Q: What does r2SCAN give for monoclinic Y6SnAs3S2 (C2/m)?
A: The zz component of the Sn electric-field-gradient tensor in its principal axis system is 5.12 ×10²¹ V/m², the Sn quadrupolar asymmetry parameter η_Q is 0.46, the zz component of the S electric-field-gradient tensor in its principal axis system is -0.78 ×10²¹ V/m², the S quadrupolar asymmetry parameter η_Q is 0.74, the magnitude of the S quadrupole coupling constant is 1.30 MHz and the highest pure quadrupole resonance frequency of sulfur is 0.707 MHz.

Task: estimate the r2SCAN+rVV10 result for monoclinic Tl3Cd2NpSe6 (C2/m).
Answer: Np 5f orbital occupancy per atom 4.0 and Se 4p orbital occupancy per atom 4.6

Task: estimate the r2SCAN result for Cu2HfTeSeS (C2/m).
Answer: average partial charge on copper by Bader partitioning 0.29 e, average partial charge on hafnium by Bader partitioning 1.97 e, average partial charge on tellurium by Bader partitioning -0.75 e, average partial charge on selenium by Bader partitioning -0.75 e and average partial charge on sulfur by Bader partitioning -1.06 e

Task: estimate the r2SCAN result for orthorhombic Fe14ZnGa (Cmmm).
Answer: Fe 3d contribution to N(E_F) in states per eV per Fe atom 0.46, Zn 3d contribution to N(E_F) in states per eV per Zn atom 0.013, Ga 4s contribution to N(E_F) in states per eV per Ga atom 0.049 and Ga 4p contribution to N(E_F) in states per eV per Ga atom 0.25

Q: What does HSE06 + spin-orbit coupling give for monoclinic ordered Bi2Te0.5S2.5 (C2/m)?
A: The undoped σ/τ along the least conducting axis at 300 K is 0.0019 ×10¹⁸ per Ω m s, the undoped σ/τ along the least conducting axis at 600 K is 0.18 ×10¹⁸ per Ω m s and the undoped σ/τ along the least conducting axis at 900 K is 0.86 ×10¹⁸ per Ω m s.

In experiments on K2LiPdF6 (cubic, Fm-3m), the density is 3.745 g/cm³ (calculated from X-ray cell).
Q: What does r2SCAN give for K2LiPdF6 (I4/mmm)?
A: The E_hull is 4 meV per atom, the cohesive energy E_c is 3.78 eV per atom and the volumetric mass density is 3.82 g/cm3.

Task: estimate the r2SCAN result for triclinic Ni4RhCu7 (P-1).
Answer: magnetic moment 0.00 Bohr magnetons per atom

Q: What does LDA give for monoclinic Zn5In2Te4Se4 (C2) (remark: doubtful: it includes the strain energy of another functional's geometry)?
A: The heat of formation is -0.38 eV per atom.

Task: estimate the PET-OMat-S (machine-learned potential) result for orthorhombic LaPtNi (Imma).
Answer: bulk elastic modulus 116 GPa

Task: estimate the r2SCAN+rVV10 result for NaOsH2Br8 (C2/m).
Answer: Os-site μ_spin magnitude (incl. SOC) 1.59 Bohr magnetons

Q: What does r2SCAN give for the (20-1) monoclinic Sr2ZrTaO6 surface (C2/m) (half a plane of Zr termination above 2 O)?
A: The E_surf is 1.43 J m-2.

Task: estimate the r2SCAN result for monoclinic Na2PbGeSe4 (Cm).
Answer: lowest q = 0 optical phonon frequency ν_opt (minus sign if imaginary) 41.96 cm⁻¹

Task: estimate the r2SCAN result for tetragonal AgIn2Sn (P4/mmm).
Answer: reflectivity for light of wavelength 450 nm 87 %, reflectivity for light of wavelength 550 nm 88 %, reflectivity for light of wavelength 633 nm 89 % and reflectivity for light of wavelength 650 nm 89 %

Q: What does r2SCAN+U give for monoclinic Cs2CrH4F10 (P2_1/c)?
A: The elastic stiffness constant C11 is 30.6 GPa, the elastic stiffness constant C12 is 16.3 GPa, the elastic stiffness constant C13 is 12.5 GPa, the elastic stiffness constant C22 is 19.7 GPa, the elastic stiffness constant C23 is 15.1 GPa and the elastic stiffness constant C33 is 23.1 GPa.

Q: What does r2SCAN give for rhombohedral LaZrP2 (R-3m)?
A: The calculated electronic band gap is 0.00 eV.

Task: estimate the r2SCAN+U result for monoclinic Li2Mn(CO3)(PO4) (P2_1/m).
Answer: magnitude of the Mn quadrupole coupling constant 21.3 MHz, highest pure quadrupole resonance frequency of manganese 6.38 MHz, zz component of the C electric-field-gradient tensor in its principal axis system 3.14 ×10²¹ V/m², C quadrupolar asymmetry parameter η_Q 0.42, zz component of the P electric-field-gradient tensor in its principal axis system 0.95 ×10²¹ V/m² and P quadrupolar asymmetry parameter η_Q 0.52